According to r2SCAN, Al₈Cu₃La₃ (Immm) has an energy above the convex hull of 114 meV/atom, a cohesive energy (E_coh) of 4.12 eV atom⁻¹, a N(EF) of 0.44 per eV per atom, a Sommerfeld parameter γ from the bare DOS at EF of 14.6 mJ/(mol K²) and a density ρ of 4.90 g cm⁻³. According to r2SCAN, CoNbTi₃ (C2/m) has an energy above the convex hull of 65 meV/atom, a cohesive energy (E_coh) of 5.14 eV atom⁻¹, a N(EF) of 1.00 per eV per atom, a Sommerfeld parameter γ from the bare DOS at EF of 11.75 mJ/(mol K²) and a density ρ of 6.22 g cm⁻³.